Computed values

With GGA-PBEsol, we obtain for Mg$_2$GeSiP$_4$ (I$\bar{4}$) a volume of the conventional unit cell of 342.1 Å³ and a number of formula units Z of 2.
Calculations on C12H11Br2NO4 (P-1) with r²SCAN+rVV10 yield a volume of the conventional unit cell of 653.4 Å³, a number of formula units Z of 2 and a volume per atom of 10.89 Å³.
Calculations on Sr$_2$Ir$_3$CuSn$_4$ (P$\bar{4}$m2) with r2SCAN meta-GGA yield a volume of the conventional unit cell of 224.1 Å³ and a number of atoms in the cell of 10.
Calculations on In$_2$Al$_3$Sb$_4$As (R3m) with GGA-PBEsol yield a volume of the conventional unit cell (hexagonal axes) of 899.9 Å³ and a number of formula units Z of 3.
Calculations on In2PSb (P-4m2) with PET-OMAD-S (machine-learned potential) yield a volume of the conventional unit cell of 118.9 Å³ and a number of formula units Z of 1.
Calculations on wurtzite MgS (P63mc) with r2SCAN meta-GGA yield a volume of the conventional unit cell of 90.73 Å³ and a number of atoms in the cell of 4.
Calculations on TaHf$_2$Se$_6$ (C2/m) with r²SCAN+D3(BJ) yield a volume of the conventional unit cell (18 atoms) of 441.0 Å³.
Calculations on Ta$_3$W$_2$NiSi$_3$ (Amm2) with GGA-PBE yield a volume of the conventional unit cell of 269.1 Å³ and a number of atoms in the cell of 18.
Calculations on ilmenite-type LiTaO$_3$ (R$\bar{3}$) with SevenNet-0+D3(BJ) (machine-learned potential) yield a volume of the conventional unit cell (hexagonal axes, Z = 6) of 333.4 Å³.
With rVV10, we obtain for C$_4$H$_3$N$_3$ (Pc) a volume of the conventional unit cell of 207.9 Å³ and a number of formula units Z of 2.
With HSE06 hybrid DFT, we obtain for Ba$_2$Mg$_4$Ni$_2$ZnCd (P4mm) a volume of the conventional unit cell of 498.7 Å³, a number of atoms in the cell of 20 and a volume per atom of 24.94 Å³.
Calculations on Ti4SnO10 (P-1) with r2SCAN meta-GGA yield a volume of the conventional unit cell of 323.4 Å³ and a number of atoms in the cell of 30.
Calculations on K2PtP2 (Cmcm) with r²SCAN+rVV10 yield a volume of the conventional unit cell (20 atoms) of 514.2 Å³ and a volume per atom of 25.71 Å³.
With GGA-PBEsol, we obtain for BaAl$_2$O$_4$ (Ama2) a volume of the conventional unit cell of 411.5 Å³ and a number of formula units Z of 4.
With HSE06 hybrid DFT, we obtain for MgCdY$_6$Al$_4$ (P4/mmm) a volume of the conventional unit cell of 293.1 Å³ and a number of formula units Z of 1.
With MACE-MPA-0 (machine-learned potential), we obtain for WNi$_2$Ag (P4/mmm) a volume of the conventional unit cell of 56.06 Å³ and a number of atoms in the cell of 4.
With SOGGA, we obtain for LaPt$_2$In$_2$B (P4/mmm) a volume of the conventional unit cell of 114.2 Å³, a number of formula units Z of 1 and a volume per atom of 19.03 Å³.
Calculations on Zr8W (I4/mmm) with GGA-PBEsol yield a volume of the conventional unit cell (Z = 2) of 381.5 Å³.
Calculations on Rb5KCl6 (C2/m) with r²SCAN+rVV10 yield a volume of the conventional unit cell (24 atoms) of 822.7 Å³ and a volume per atom of 34.28 Å³.
With r²SCAN+U, we obtain for Cu$_3$VO$_4$ (I$\bar{4}$2m) a volume of the conventional unit cell (Z = 2) of 183.8 Å³.
With HISS, we obtain for Y$_2$PdSi (Amm2) a volume of the conventional unit cell (8 atoms) of 180.5 Å³ and a volume per atom of 22.56 Å³.
Calculations on ordered Cs$_{1.5}$Rb$_{0.5}$Te (Pmc2$_1$) with r2SCAN meta-GGA yield a volume of the conventional unit cell (12 atoms) of 617.5 Å³ and a volume per atom of 51.46 Å³.
With GGA-PBEsol, we obtain for YScCu$_2$ (P4/mmm) a volume of the conventional unit cell of 73.27 Å³, a number of formula units Z of 1 and a volume per atom of 18.32 Å³.
Calculations on Al$_3$VO$_6$ (C2/c) with r²SCAN+U yield a volume of the conventional unit cell (40 atoms) of 394.8 Å³ and a volume per atom of 9.870 Å³.